| formula | space group | method | remark | result |
|---|---|---|---|---|
| Cu2Ga2Se3S | C2 | r2SCAN | - | volume of the conventional unit cell (16 atoms) 335.3 Å³ |
| LuSc3C3 | Cc | HSE06 | - | volume of the conventional unit cell (Z = 4) 391.4 Å³; volume per atom 13.98 Å³ |
| SrMgSnS4 | I-4 | PBE | - | volume of the conventional unit cell 370.7 Å³; number of atoms in the cell 14 |
| FeCrTeO6 | P42nm | r2SCAN+U | - | volume of the conventional unit cell 191.2 Å³; number of atoms in the cell 18 |
| Na2YSbO4 | P2/m | r2SCANh | - | volume of the conventional unit cell 111.1 Å³; number of formula units Z 1 |
| C15 ZrMo2 | - | PBE | - | volume of the conventional unit cell 441.1 Å³; number of formula units Z 8 |
| KRbCd2O3 | R-3m | LDA | - | volume of the conventional unit cell (hexagonal axes, Z = 3) 523.8 Å³ |
| FePd6AlB | P4/n | r2SCAN | - | volume of the conventional unit cell 251.8 Å³; number of formula units Z 2; volume per atom 13.99 Å³ |
| Ti10Cr2Mn5C2 | I4/mmm | r2SCAN | - | volume of the conventional unit cell (Z = 2) 515.7 Å³ |
| Cs2LiAgBr4 | P4mm | HSE06 | - | volume of the conventional unit cell 284.9 Å³; number of atoms in the cell 8 |
| Sn2Si2CGe3 | Cmm2 | PET-OMAD-S (machine-learned potential) | - | volume of the conventional unit cell 338.2 Å³; number of atoms in the cell 16; volume per atom 21.14 Å³ |
| FrKNaSb | P-3m1 | PBEsol | - | volume of the conventional unit cell (Z = 2) 333.7 Å³ |
| spinel MgAl2S4 | - | r2SCAN | - | volume of the conventional unit cell 1056 Å³; number of atoms in the cell 56 |
| Cd3BeS4 | Cmcm | r2SCAN+rVV10 | - | volume of the conventional unit cell 729.3 Å³; number of formula units Z 4 |
| NaAlS2 | R-3m | HSEsol | - | volume of the conventional unit cell (hexagonal axes, 12 atoms) 210.2 Å³; volume per atom 17.52 Å³ |
| AuAlTe2 | I-42d | r2SCAN | - | volume of the conventional unit cell 480.2 Å³; number of atoms in the cell 16 |
| In5Sb3Te3 | Pmm2 | LDA | - | volume of the conventional unit cell (Z = 1) 380.7 Å³ |
| double perovskite Ba2ScNbO6 | - | PBE | - | volume of the conventional unit cell 571.1 Å³; number of formula units Z 4; volume per atom 14.28 Å³ |
| Hf2Rh2Au | P4/mbm | PBEsol | - | volume of the conventional unit cell (10 atoms) 172.9 Å³ |
| YScTa2O8 | P2 | PBEsol | - | volume of the conventional unit cell (12 atoms) 144.9 Å³ |
| Ta3W2Ru | Cmm2 | HISS | - | volume of the conventional unit cell 196.0 Å³; number of formula units Z 2; volume per atom 16.34 Å³ |
| ZrPd | P4/nmm | EAM (force field) | doubtful: it relaxed to a cell whose proportions differ from the given one's by over 8% | volume of the conventional unit cell (4 atoms) 77.67 Å³; volume per atom 19.42 Å³ |
| Lu2ZrWRu4 | R-3m | r2SCAN | - | volume of the conventional unit cell (hexagonal axes, 24 atoms) 405.6 Å³; volume per atom 16.90 Å³ |
| LiZnN | I-4 | r2SCAN | - | volume of the conventional unit cell 292.8 Å³; number of atoms in the cell 30 |